{"formula": "NdNi2As2", "sg": "P4/nmm", "xc": "r2SCAN", "N_5d(EF) of Nd in states/(eV·Nd atom)": 0.30, "N_3d(EF) of Ni in states/(eV·Ni atom)": 0.43, "N_4s(EF) of As in states/(eV·As atom)": 0.021, "N_4p(EF) of As in states/(eV·As atom)": 0.21}
{"formula": "ScSiTe3", "sg": "P-31m", "xc": "PET-OMat-S+D3(BJ) (machine-learned potential)", "second-order elastic constant C44 [GPa]": 15.77, "Poisson's ratio (Voigt–Reuss–Hill average)": 0.220}
{"formula": "GaSiSe", "sg": "R-3m", "case": "at 300 K", "xc": "r2SCAN+rVV10", "κ-weighted median phonon group velocity for transport along the least conductive direction [km/s]": 1.4, "median lifetime of heat-carrying phonons along the direction of lowest thermal conductivity [ps]": 110}
{"formula": "Sr2MgRh2", "sg": "Immm", "xc": "r2SCAN", "elastic tensor component C11 [GPa]": 90.9, "elastic tensor component C12 [GPa]": 58.1, "elastic tensor component C13 [GPa]": 32.7, "elastic tensor component C22 [GPa]": 101, "elastic tensor component C23 [GPa]": 32.1, "elastic tensor component C33 [GPa]": 84.5}
{"formula": "Ag3TcBr2Cl6", "sg": "C2/m", "xc": "r2SCAN+rVV10", "cell volume per atom [Å³ per atom]": 24.0}
{"formula": "TaNb2Mo4W4", "sg": "C2/m", "xc": "HSE06", "density of states within about 0.4 eV of the Fermi energy [states/eV per atom]": 0.363}
{"formula": "Ba3Cu6Ga5", "sg": "Immm", "xc": "r2SCAN", "calculated band-gap energy [eV]": 0.00}
{"formula": "MnN4H8Cl2 (dichlorobis(hydrazine)manganese(II))", "sg": "C2/m", "xc": "r2SCAN+rVV10", "energy separation to the next valence band of the same spin [eV]": 0.43}
{"formula": "Ca4CdSn2", "sg": "R-3m", "xc": "PBEsol", "formation energy from the elements [eV atom⁻¹]": -0.61}
{"formula": "Sc3AlO6", "sg": "Ia-3", "xc": "r2SCAN", "cell volume per atom [Å³ per atom]": 11.1}
{"formula": "ThPt2Ge2", "sg": "P4/nmm", "case": "(001) surface, top layer Th, then Pt", "xc": "r2SCAN", "work function Φ [eV]": 3.08}
{"formula": "Zn10GeSi8As16Te4", "sg": "I-4", "xc": "r2SCANh", "formation energy from the elements [eV atom⁻¹]": -0.30}
{"formula": "B2NP", "sg": "Pmn21", "xc": "PBEsol", "bulk modulus B [GPa]": 228}
{"formula": "amorphous S0.63Ge0.37", "xc": "HSE06", "remark": "a learned potential made the glass", "calculated bandgap without tail states [eV]": 2.773}
{"formula": "zircon-type scandium(III) phosphate", "sg": "I4_1/amd", "xc": "r2SCAN", "fixed-lattice el-ph contribution to dE_g/dT at 300 K [meV/K]": -0.58, "zero-point vibrational correction to the bandgap without lattice expansion [meV]": -716, "electron-phonon renormalization of the band gap at 300 K (fixed lattice) [meV]": -796}
{"formula": "Cu2HgSnS4", "sg": "Pmn21", "case": "(110) surface, 10.1 Å film", "xc": "HSE06", "surface ionization potential (IP) [eV]": 5.52}
{"formula": "ordered Cd0.8Hg0.2Se", "sg": "R3m", "xc": "vdW-DF3-opt1", "cell volume per atom [Å³ per atom]": 28.7}
{"formula": "AgCuCdSiTe4", "sg": "I-4", "case": "(110) biaxial strain, ε = +2%", "xc": "SevenNet-l3i5 (machine-learned potential)", "min. optical phonon freq. at Γ (imag. as negative) [1/cm]": 35.13}
{"formula": "Li8CuN3", "sg": "C2/m", "xc": "r2SCAN + spin-orbit coupling", "spin-orbit-induced spin splitting in the valence band [meV]": 0.00, "VB spin-splitting coefficient α [eV Å]": 0.00, "spin splitting ΔCB [meV]": 0.00, "coefficient α of the linear-in-k spin splitting in the conduction band [eV Å]": 0.00}
{"formula": "Cd0.5Mg0.5SiAs2", "sg": "I-42d", "case": "randomly substituted solid solution", "xc": "r2SCAN", "cell volume per atom [Å³ per atom]": 23.7}
{"formula": "Sr4BiAsO", "sg": "I4mm", "case": "at 600 K", "xc": "r2SCAN+rVV10", "cubic-to-harmonic force ratio in percent at classical thermal displacements": 24, "four-phonon scattering as a percentage of all scattering of heat-carrying phonons": 18, "percentage of lattice thermal conductivity from wave-like tunnelling": 17}
{"formula": "FePSe", "sg": "P2_1/c", "xc": "r2SCAN", "band-gap shift per unit pressure [meV/GPa]": 11.4, "calculated change in band gap per unit volumetric strain [eV]": -1.67, "calculated dE_g^dir/d ln V [eV]": -1.82, "incompressibility K [GPa]": 146}
{"formula": "La2CdCoO6", "sg": "R-3", "xc": "HSE06", "maximum absolute site-projected moment within Co spheres [μ_B]": 1.05}
{"formula": "K3LaNp2Te6", "sg": "C2/m", "xc": "HSE06", "calculated Eg (direct) [eV]": 1.96}